DFT results

According to vdW-DF, the TiIr₂(010) surface (space group Cmmm) (11.8 Å slab) has an average DOS within approximately ±0.2 eV of the Fermi level of 0.836 states/eV per atom.

According to HSE06, YZrNb2Ge2 (space group P4mm) has an average DOS within approximately ±0.2 eV of the Fermi level of 0.542 states/eV per atom.

According to LDA, Mg₂GaSi (space group Amm2) (-1.5% [100] uniaxial strain) has an average DOS within approximately ±0.2 eV of the Fermi level of 0.222 states/eV per atom, an average v_F of 8.343 10⁵ m/s, an E_strain of 1.676 meV atom⁻¹ and a uniaxial stress (tension positive) of -1.940 GPa.

According to PBEsol, CaLa2SbN (space group P4/mmm) has an average DOS within approximately ±0.2 eV of the Fermi level of 0.639 states/eV per atom, an arithmetic mean of the Voigt and Reuss shear moduli of 43.33 GPa, a VRH-averaged elastic modulus E of 108.9 GPa, a c11 of 154.2 GPa, a c12 of 37.83 GPa and a c13 of 41.30 GPa.

At the PBEsol level, the Hf₂IrPd(001) surface (space group C2/m) (6.6 Å slab) shows an average DOS within approximately ±0.2 eV of the Fermi level of 1.011 states/eV per atom.

At the HSE06 level, W2Re (space group Cmmm) shows an average DOS within approximately ±0.2 eV of the Fermi level of 0.552 states/eV per atom.

According to r²SCAN+rVV10, Hf2ZrSeTe5 (space group P3m1) (at 2 GPa) has an average DOS within approximately ±0.2 eV of the Fermi level of 0.210 states/eV per atom.

According to AM05, NbVRu₃Si₂ (space group R3m) (+3% biaxial strain parallel to (0001), zero out-of-plane strain) has an average DOS within approximately ±0.2 eV of the Fermi level of 0.120 states/eV per atom.

According to PBEsol, the (010) surface of Fe4Co3PtNi2 (space group Amm2) (5.4 Å film) (remark: doubtful) has an average DOS within approximately ±0.2 eV of the Fermi level of 1.156 states/eV per atom and a spin polarisation of the electronic states near the Fermi level of -69.00 %.

According to r²SCAN+SOC, Mg₂Cd (space group C2/c) has an average DOS within approximately ±0.2 eV of the Fermi level of 0.289 states/eV per atom.

At the TASK level, Mn2Hg2STe3 (space group R3m) shows an average DOS within approximately ±0.2 eV of the Fermi level of 0.039 states/eV per atom, a spin polarisation of the electronic states near the Fermi level of 47.70 % and a max. atomic spin moment m_s of 4.514 μB.

According to r2SCAN, Zr3Ru2NiGa3 (space group P-62m) has an average DOS within approximately ±0.2 eV of the Fermi level of 0.595 states/eV per atom.

At the r2SCAN level, Hf₂C (space group P3̄m1) shows an average DOS within approximately ±0.2 eV of the Fermi level of 0.617 states/eV per atom, an average v_F of 3.644 10⁵ m/s, an arithmetic mean of the Voigt and Reuss shear moduli of 63.85 GPa, a VRH-averaged elastic modulus E of 167.4 GPa, a c11 of 341.9 GPa and a c12 of 67.81 GPa.

According to HSE06, the Au₅Ag₂Al(100) surface (space group Pbam) (11.2 Å slab) (remark: doubtful) has an average DOS within approximately ±0.2 eV of the Fermi level of 0.224 states/eV per atom.

At the LDA level, FeNi₂Cu (space group P4/mmm) shows an average DOS within approximately ±0.2 eV of the Fermi level of 0.837 states/eV per atom, an average v_F of 3.472 10⁵ m/s, a spin polarisation of the electronic states near the Fermi level of -41.60 % and a max. atomic spin moment m_s of 2.423 μB.

At the r2SCAN level, Sc₂AsS (space group R3̄m) shows an average DOS within approximately ±0.2 eV of the Fermi level of 0.373 states/eV per atom and an average v_F of 6.301 10⁵ m/s.

According to rSCAN, Co3Cu (space group P-6m2) (+0.8% biaxial strain in the (0001) plane) has an average DOS within approximately ±0.2 eV of the Fermi level of 0.894 states/eV per atom, an average v_F of 2.980 10⁵ m/s, a spin polarisation of the electronic states near the Fermi level of -69.91 % and a max. atomic spin moment m_s of 1.800 μB.

At the TM level, Bi2O2Te (space group I4/mmm) (-0.8% biaxial strain in the (001) plane) shows an average DOS within approximately ±0.2 eV of the Fermi level of 0.044 states/eV per atom, an E_strain of 1.590 meV atom⁻¹ and a mean in-plane stress (negative in compression) of -1.410 GPa.

At the PBEsol level, HfTaAl₂ (space group P4/mmm) shows an average DOS within approximately ±0.2 eV of the Fermi level of 0.603 states/eV per atom, an arithmetic mean of the Voigt and Reuss shear moduli of 69.86 GPa, a VRH-averaged elastic modulus E of 179.6 GPa, a c11 of 187.8 GPa, a c12 of 141.7 GPa and a c13 of 101.8 GPa.

According to optB88-vdW, RuPtP (space group F4̄3m) has an average DOS within approximately ±0.2 eV of the Fermi level of 0.371 states/eV per atom and an average v_F of 7.951 10⁵ m/s.

At the HSE06 level, Ti3SnN (space group Cmcm) shows an average DOS within approximately ±0.2 eV of the Fermi level of 0.415 states/eV per atom.

According to r²SCAN-L, ZnPbSi₄N₂ (space group P6̄m2) (at the lattice parameters of ZnPbGe₄N₂) has an average DOS within approximately ±0.2 eV of the Fermi level of 0.302 states/eV per atom.

At the WC level, MgCuSb (space group P6₃/mmc) shows an average DOS within approximately ±0.2 eV of the Fermi level of 0.157 states/eV per atom.

At the rSCAN level, HfAuZn2 (space group F-43m) (on the lattice of HfPdZn2) shows an average DOS within approximately ±0.2 eV of the Fermi level of 0.298 states/eV per atom and an average v_F of 7.668 10⁵ m/s.

According to PBEsol, ScTi₄Mg₅ (space group P4/mmm) (remark: doubtful) has an average DOS within approximately ±0.2 eV of the Fermi level of 1.111 states/eV per atom and a max. atomic spin moment m_s of 0.615 μB.

According to LDA, CoCu₄In₃ (space group P3m1) has an average DOS within approximately ±0.2 eV of the Fermi level of 0.609 states/eV per atom, a spin polarisation of the electronic states near the Fermi level of -47.34 % and a max. atomic spin moment m_s of 1.623 μB.

At the PBEsol level, Ba2Pt3CuSn4 (space group P-4m2) (+4.5% uniaxial strain along [001], other dimensions held) shows an average DOS within approximately ±0.2 eV of the Fermi level of 0.536 states/eV per atom, an E_strain of 17.40 meV atom⁻¹ and a uniaxial stress (tension positive) of 4.876 GPa.

At the PBEsol level, ZrIr₂ (space group Cmmm) (at the lattice parameters of TiIr₂) shows an average DOS within approximately ±0.2 eV of the Fermi level of 0.518 states/eV per atom.

At the PBEsol+SOC level, Ti₃FeAl₄ (space group P4/mmm) shows an average DOS within approximately ±0.2 eV of the Fermi level of 0.961 states/eV per atom.

At the HSE06 level, La₂YSc (space group Pmmm) shows an average DOS within approximately ±0.2 eV of the Fermi level of 0.860 states/eV per atom and an average v_F of 4.365 10⁵ m/s.

At the HSE06 level, Zr2N (space group P42/mnm) shows an average DOS within approximately ±0.2 eV of the Fermi level of 0.353 states/eV per atom.

According to LDA, CoAgSn₄ (space group P4/mmm) has an average DOS within approximately ±0.2 eV of the Fermi level of 0.528 states/eV per atom.